DFT results

Ba2N2Cl (C2/c) | HSE | cell volume V: 474.3 Å³ | number of formula units Z: 4 | volume per atom: 23.71 Å³